Compound	Space group	Method	Mean electron effective mass [m_e]
Sr₃Sc₂Cu₂O₅Se₂	No. 139	DFT-r2SCAN	0.34